Simulation summary

## CaTe3O8 in #15, at 600 K
r2SCAN results
lattice thermal conductivity: 2.3 W/(m K)
isotopically pure lattice thermal conductivity: 2.3 W/(m K)
lattice thermal conductivity in 100 nm grains: 1.9 W/(m K)
lattice thermal diffusivity: 0.79 mm²/s
isochoric heat capacity: 2.85 MJ/(m³ K)
heat capacity weighted anharmonic linewidth percent of frequency: 3.9

## MgF2 in Pbcn, at 300 K
r2SCAN results
lattice thermal conductivity (a): 12 W/(m K)
lattice thermal conductivity (b): 14 W/(m K)
lattice thermal conductivity (c): 17 W/(m K)
observed: MgF2 (P42/mnm): thermal conductivity 21 W/(m K) (single crystal, in the basal plane), thermal conductivity 30 W/(m K) (single crystal, along c)

## InGaSeS2 in #36, at 300 K
r2SCAN+rVV10 results
lattice thermal conductivity: 4.6 W/(m K)
isotopically pure lattice thermal conductivity: 4.6 W/(m K)
lattice thermal conductivity in 100 nm grains: 2.6 W/(m K)
lattice thermal diffusivity: 2.8 mm²/s
isochoric heat capacity: 1.63 MJ/(m³ K)
heat capacity weighted anharmonic linewidth percent of frequency: 2.0

## BaCuScTe2Se in #63, at 600 K
r2SCAN+rVV10 results
lattice thermal conductivity (a): 1.6 W/(m K)
lattice thermal conductivity (b): 0.91 W/(m K)
lattice thermal conductivity (c): 1.3 W/(m K)

## PdGeO4 in #12, at 300 K
r2SCAN+rVV10 results
lattice thermal conductivity: 61 W/(m K)
isotopically pure lattice thermal conductivity: 65 W/(m K)
lattice thermal conductivity in 100 nm grains: 28 W/(m K)
lattice thermal diffusivity: 23 mm²/s
isochoric heat capacity: 2.61 MJ/(m³ K)
heat capacity weighted anharmonic linewidth percent of frequency: 0.72

## silicon disulfide in #33, at 300 K
r2SCAN results
lattice thermal conductivity (a): 7.0 W/(m K)
lattice thermal conductivity (b): 5.6 W/(m K)
lattice thermal conductivity (c): 8.6 W/(m K)

## ZnPdScO4 in #15, at 600 K
r2SCAN results
lattice thermal conductivity: 9.1 W/(m K)
isotopically pure lattice thermal conductivity: 9.1 W/(m K)
lattice thermal conductivity in 100 nm grains: 5.4 W/(m K)
lattice thermal diffusivity: 2.7 mm²/s
isochoric heat capacity: 3.32 MJ/(m³ K)
heat capacity weighted anharmonic linewidth percent of frequency: 3.0

## L12 TiIr3 in #221, at 600 K
r2SCAN results
remark: metallic, and in good metals electrons carry most of the heat; by r2SCAN, their part is 55 W/(m K) at 300 K; the lattice part leaves out scattering by electrons, so may be too high
lattice thermal conductivity: 7.4 W/(m K)
isotopically pure lattice thermal conductivity: 7.5 W/(m K)
lattice thermal conductivity in 100 nm grains: 5.4 W/(m K)
lattice thermal diffusivity: 2.6 mm²/s
isochoric heat capacity: 2.86 MJ/(m³ K)
heat capacity weighted anharmonic linewidth percent of frequency: 1.7

## CrTaO4 in I41md, at 300 K
r2SCAN+U results
lattice thermal conductivity: 16 W/(m K)
isotopically pure lattice thermal conductivity: 16 W/(m K)
lattice thermal conductivity in 100 nm grains: 8.2 W/(m K)
lattice thermal diffusivity: 5.6 mm²/s
isochoric heat capacity: 2.78 MJ/(m³ K)
heat capacity weighted anharmonic linewidth percent of frequency: 1.2

## scandium oxide in #167, at 300 K
r2SCAN results
lattice thermal conductivity (a): 16 W/(m K)
lattice thermal conductivity (b): 16 W/(m K)
lattice thermal conductivity (c): 16 W/(m K)
observed: Sc2O3 (Ia-3): thermal conductivity 16.5 W/(m K) (single crystal); Sc2O3 (cubic, Ia-3): thermal conductivity 18 W/(m K)

## AgPdF4 in #12, at 300 K
r2SCAN results
lattice thermal conductivity (a): 1.2 W/(m K)
lattice thermal conductivity (b): 1.9 W/(m K)
lattice thermal conductivity (c): 3.2 W/(m K)

## Mg2CdTeSe2 in #36, at 300 K
r2SCAN+rVV10 results
lattice thermal conductivity (a): 3.9 W/(m K)
lattice thermal conductivity (b): 4.3 W/(m K)
lattice thermal conductivity (c): 5.0 W/(m K)

## barium zincate in #63, at 600 K
r2SCAN results
lattice thermal conductivity (a): 2.9 W/(m K)
lattice thermal conductivity (b): 1.9 W/(m K)
lattice thermal conductivity (c): 2.3 W/(m K)

## BiIn2S4 in P4/nnc, at 300 K
r2SCAN+rVV10 results
lattice thermal conductivity: 2.2 W/(m K)
isotopically pure lattice thermal conductivity: 2.2 W/(m K)
lattice thermal conductivity in 100 nm grains: 1.6 W/(m K)
lattice thermal diffusivity: 1.5 mm²/s
isochoric heat capacity: 1.42 MJ/(m³ K)
heat capacity weighted anharmonic linewidth percent of frequency: 3.2

## Ba4InNbO8 in #65, at 300 K
r2SCAN results
lattice thermal conductivity: 3.0 W/(m K)
isotopically pure lattice thermal conductivity: 3.0 W/(m K)
lattice thermal conductivity in 100 nm grains: 2.2 W/(m K)
lattice thermal diffusivity: 1.4 mm²/s
isochoric heat capacity: 2.14 MJ/(m³ K)
heat capacity weighted anharmonic linewidth percent of frequency: 3.5

## GeSi2S6 in #15, at 600 K
r2SCAN results
lattice thermal conductivity: 1.5 W/(m K)
isotopically pure lattice thermal conductivity: 1.5 W/(m K)
lattice thermal conductivity in 100 nm grains: 1.2 W/(m K)
lattice thermal diffusivity: 0.87 mm²/s
isochoric heat capacity: 1.72 MJ/(m³ K)
heat capacity weighted anharmonic linewidth percent of frequency: 3.7